According to DFT-r2SCAN, MgSnP2O7 (P21/c) has a valence-band separation Ev1 − Ev2 of 0.00 eV. According to DFT-r2SCAN, Y2IrPd (P4/mmm) has a volume per atom of 20.7 Å3/atom. At the HSE12 level, V2Pt2Se5Te3 (P3m1) shows a calculated energy gap of 0.00 eV. At the DFT-r2SCAN level, SrLaGa2 (P21/m) shows a 5d-projected electron count per La site in the occupied bands of 2.1, a lanthanum 5d band centre (filled states only, Fermi level at zero) of -1.49 eV, a 4f-projected electron count per La site in the occupied bands of 0.1, a lanthanum 4f band centre (filled states only, Fermi level at zero) of -0.90 eV, a 4s-projected electron count per Ga site in the occupied bands of 1.2 and a gallium 4s band centre (filled states only, Fermi level at zero) of -5.74 eV. According to r²SCAN+U, nickel ultraphosphate (NiP4O11) (P21/c) has a K/G of 1.10, a longitudinal speed of sound of 5.25 km/s, a shear wave velocity of 3.36 km/s, a mean sound velocity vm of 3.69 km/s, a Debye characteristic temperature of 468 K and a minimum lattice thermal conductivity of 1.2 W m⁻¹ K⁻¹. According to r²SCAN+rVV10, C13H22O (P21) has a ∂Eg/∂p of -72.4 meV/GPa, a calculated hydrostatic deformation potential of the gap (dE_g/dlnV) of 0.67 eV, a calculated derivative of the smallest direct gap with respect to ln V of 0.64 eV and a bulk modulus −V(∂P/∂V) of 9.2 GPa. According to AM05, HCoOCl (P63mc) (spins parallel) has a net spin moment of 0.75 μB per atom. At the r²SCAN+rVV10 and r²SCAN level, CsCl-type thallium monoiodide shows a Frohlich constant for electrons of 2.72, a stabilisation energy of the electron polaron of 31 meV, a hole–LO-phonon Fröhlich coupling αh of 3.85, a binding energy of the hole polaron of 44 meV and a mean energy of the longitudinal polar phonons of 11 meV. At the r²SCAN+U level, Bi3Mn2O7 (Cm) shows an average Bader charge of Bi of 1.87 e, an average Bader charge of Mn of 1.66 e and an average Bader charge of O of -1.28 e. According to r²SCAN+U, iron(II) pyroborate (Fe2B2O5) (P1) has a minimum boron–oxygen bond distance d_min of 1.35 Å and a minimum iron–oxygen bond distance d_min of 1.95 Å. According to DFT-r2SCAN, Li2BaMn4N4 (I4/mmm) has a modulus of rigidity (G) of 49 GPa and a modulus of elasticity of 126 GPa. At the DFT-r2SCAN level, BaLa2CuO5 (I4/mcm) shows a hole effective mass in the ab plane of 5.2 m₀ and a c-axis hole effective mass of 2.7 m₀. At the DFT-r2SCAN level, Y2Ni15Ru2 (R-3m) shows a spontaneous magnetization of 0.51 T and a spin polarisation P(EF) of -58 %. According to optB86b-vdW, Pd8AgAu (P2/m) has a density of electronic states g(E) within roughly 0.2 eV on either side of the Fermi level of 1.766 states/eV per atom. At the DFT-r2SCAN level, MnHf3Se6 (R-3) shows a maximum integrated spin magnetization within an atomic sphere of 4.13 μB. According to r²SCAN+rVV10 with HSE06 band edges, the Fm-3m PbF2(110)/I-42d AgGaSe2(101) heterojunction has a valence-band edge of the film above that of the substrate of -2.80 eV and a conduction-band edge of the film above that of the substrate of 1.24 eV.